Computed values

With hybrid DFT (HSE06), we obtain for SrFeF5 (P21/c) a largest absolute integrated magnetization in any Fe atomic sphere of 4.06 μ_B and a largest absolute integrated magnetization in any F atomic sphere of 0.12 μ_B.
With DFT (r2SCAN), we obtain for PtCa3O6 (R-3, #148) an enthalpy of formation of -2.15 eV per atom.
Calculations on Zn3CuIr2 (Cmmm, #65) with DFT (r2SCAN) yield an Im ε_inter at ħω = 3 eV of 12 and an Im ε_inter at ħω = 5 eV of 7.2.
Calculations on Dy2Pd4Ga3 (Cmce) with DFT (r2SCAN) yield an enthalpy of formation of -0.90 eV per atom.
With HSE06+BSE, we obtain for SiH3F (P21/c) (+2.25% shear strain between [001] and [010]) a binding energy of the lowest zero-momentum exciton of 2.455 eV, an excitation energy of the lowest-lying bright excitonic state of 5.285 eV and a real part of the complex refractive index at 589 nm with excitonic effects of 1.596.
With DFT (r2SCAN), we obtain for Zn2CuMg3Y3 (P-62m, #189) an unsigned quadrupole coupling constant (QCC) of Zn of 2.43 MHz and a highest NQR transition frequency for Zn of 0.730 MHz.
Calculations on SrAuZn2Sn (I4mm) with DFT (r2SCAN) yield a plasma frequency of 5.36 eV, a root mean square (RMS) electron velocity on the Fermi surface of 8.89 ×10⁵ m/s, a bulk resistivity × electron mean free path of 15.8 ×10⁻¹⁶ Ω m², a min. plasma freq. of 4.97 eV, a max. plasma freq. of 6.05 eV and a figure of merit ρλ along the optimal transport axis of 14.5 ×10⁻¹⁶ Ω m².
With r2SCAN+rVV10, we obtain for the P42/mnm TiO2(100)/P21/c ZrO2(110) interface a work of separation W_sep of 1.17 J/m2, a minimum interfacial distance of 1.84 Å and a dipole-induced potential shift at the interface of 1.36 eV.
Calculations on Sc2Bi2BaS7 (R32, #155) with DFT (PBEsol) yield a m_h* (harmonic average over directions) of 3.880 mₑ.
Calculations on MnHfAs (Pnma, #62) with DFT (r2SCAN) yield an electric field gradient V_zz at Hf of -4.85 ×10²¹ V/m², a η of the EFG at Hf of 0.25, an unsigned quadrupole coupling constant (QCC) of Hf of 395 MHz, a highest NQR transition frequency for Hf of 84.1 MHz, an electric field gradient V_zz at Mn of 2.25 ×10²¹ V/m² and a η of the EFG at Mn of 0.67.
Calculations on CoZnAc2O6 (Fm-3m, #225) with r2SCAN+U yield an enthalpy of formation of -2.60 eV per atom.
Calculations on GaAu4La5 (P4/mmm, #123) with DFT (r2SCAN) yield a Ga 4s orbital occupancy per atom of 1.2, a band center ε_4s − E_F of occupied Ga states of -5.93 eV, a Ga 4p orbital occupancy per atom of 2.0 and a band center ε_4p − E_F of occupied Ga states of -1.39 eV.
With M06-2X, we obtain for CdSnSiO5 (C2/c) (at 16 GPa) a calculated E_g^dir of 8.446 eV.
Calculations on amorphous (Ta2O5)0.409(TiO2)0.54(Sc2O3)0.051 with r2SCAN+rVV10 (remark: a learned potential made the glass) yield a volumetric mass density of 6.25 g/cc.
With DFT (r2SCAN), we obtain for Al2Fe7 (P-3m1, #164) a density of states N(E) averaged over approximately E_F ± 0.2 eV of 0.495 states/eV per atom, a spin polarization ratio near the Fermi energy of -40.36 % and a largest atomic spin magnetic moment of 2.663 μ_B.
With DFT (PBEsol), we obtain for Pb5S2Se3 (I4/mmm) a min. optical phonon freq. at Γ (imag. as negative) of 14.37 cm-1.